Simulation summary

lanthanum indium mercury silicide (LaIn₂HgSi) in I4mm was studied in HISS, where its cell volume (Z = 2) equals 245.3 Å³ and its volume per atom equals 24.53 Å³. Within r2SCAN, intermetallic Au₄CuSn in Cmmm is found to have a unit cell volume of 208.7 Å³, a number of formula units Z of 2 and a volume per atom of 17.40 Å³. intermetallic Mg₆Sc₆Zr₂Ti in Fmmm was studied in SevenNet-0 (machine-learned potential), where its unit cell volume (60 atoms) equals 1388 Å³ and its volume per atom equals 23.13 Å³. Within r2SCAN, strontium platinum fluoride (SrPtF₆) in R3̄m is found to have a cell volume V (hexagonal axes, Z = 3) of 319.0 Å³.